At the PET-OMAD-S+D3(BJ) (machine-learned potential) level, a sheet of ZrSnS2Se2 (space group Pm) (2 layers) shows a cleavage energy of 0.62 J/m2.

According to DFT-LDA, a 2D sheet of TiS2 (space group P-3m1, no. 164) (3 layers) has a cleavage energy of 0.41 J/m2.

At the PBE+D3(BJ) level, a 2D sheet of Ta2PdS6 (space group C2/m, no. 12) (2 layers) shows a cleavage energy of 0.53 J/m2.

According to PBE+D3(BJ), a 2D sheet of ZrSe2 (space group P63/mmc, no. 194) (1 layer) has a cleavage energy of 0.42 J/m2.

At the r2SCAN+rVV10 level, a 2D sheet of C (space group R-3m, no. 166) (2 layers) shows a cleavage energy of 0.39 J/m2.

At the DFT-LDA level, a 2D sheet of tetragonal SnO (1 layer) shows a cleavage energy of 0.50 J/m2.

At the MACE-MPA-0+D3(BJ) (machine-learned potential) level, a 2D sheet of 3R-MoSSe (space group R3m, no. 160) (4 layers) shows a cleavage energy of 0.58 J/m2.

According to optB88-vdW, a 2D sheet of GeSb2SeTe3 (space group R3m, no. 160) (1 layer) has a cleavage energy of 0.46 J/m2.

According to r2SCAN+D3(BJ), a 2D sheet of rhombohedral ZnIn2S4 (1 layer) has a cleavage energy of 0.56 J/m2.

At the PBE+D3(BJ) level, a 2D sheet of Hf3ZrN4Cl4 (space group Cm, no. 8) (1 layer) shows a cleavage energy of 0.29 J/m2.

According to rev-vdW-DF2, a sheet of 3R-TaS2 (space group R3m) (1 layer) has a cleavage energy of 0.39 J/m2.

According to rVV10, a 2D sheet of TiFeI6 (space group R3, no. 146) (2 layers) has a cleavage energy of 0.34 J/m2.